Calculated properties

BaCaN4 (barium calcium nitride) [No. 12] by DFT (r2SCAN) -> volume of the unit cell 187.7 Å³, number of formula units Z 2, volume per atom 15.64 Å³
AlCNb2 MAX phase by PET-MAD-S 1.6 (machine-learned potential) -> cell volume V (Z = 2) 116.3 Å³